DFT results

r²SCAN+SOC predicts that ZnAg2GeTe4 in No. 121 has a unit cell volume (Z = 2) of 490.8 Å³.
Stillinger-Weber (force field) gives Zn3HgS4 in P-43m a unit cell volume of 169.3 Å³ and a number of atoms in the cell of 8.
r2SCAN meta-GGA predicts that Cd2PbSSe2 in No. 44 has a unit-cell volume (12 atoms) of 371.5 Å³.
optB88-vdW predicts that NbZrPb2O6 in No. 25 has a volume of the unit cell (10 atoms) of 142.5 Å³.
r2SCAN meta-GGA gives Y4AuAsSe2 in P2/m a cell volume of 197.9 Å³ and a number of atoms in the cell of 8.
r2SCAN meta-GGA gives TiLi8S6 in No. 185 a volume of the unit cell of 545.7 Å³ and a number of formula units Z of 2.
r²SCAN+rVV10 predicts that GeBi2Sb2Te7 in No. 156 has a unit cell volume (Z = 1) of 392.4 Å³ and a volume per atom of 32.70 Å³.
r2SCAN meta-GGA predicts that ZrLa2Se5 in No. 62 has a conventional cell volume of 808.3 Å³, a number of atoms in the cell of 32 and a volume per atom of 25.26 Å³.
PET-MAD-S 1.6 (machine-learned potential) predicts that Ca5Ga in P4/mmm has a unit cell volume (6 atoms) of 218.7 Å³.
r2SCAN meta-GGA gives Ti2ZrHfO8 in No. 89 a volume of the unit cell of 125.3 Å³ and a number of formula units Z of 1.
DFT (PBEsol) gives TlIr5 in No. 65 a unit cell volume (Z = 2) of 182.3 Å³.
EAM (force field) predicts that Al12PtNi in No. 2 has a unit cell volume of 220.8 Å³ and a number of atoms in the cell of 14.
r²SCAN+rVV10 gives C13H18N2O4 in P-1 a volume of the conventional unit cell of 623.8 Å³, a number of formula units Z of 2 and a volume per atom of 8.430 Å³.
HSE06 hybrid DFT predicts that TiAgLiO3 in No. 161 has a volume of the unit cell (hexagonal axes) of 396.0 Å³ and a number of formula units Z of 6.
DFT (PBEsol) gives ZnHgSeTe in P3m1 a unit cell volume of 226.1 Å³ and a number of formula units Z of 2.
r2SCAN meta-GGA predicts that t-ZrO2 (remark: doubtful: two programs disagree under PBEsol) has a unit cell volume (Z = 2) of 67.80 Å³.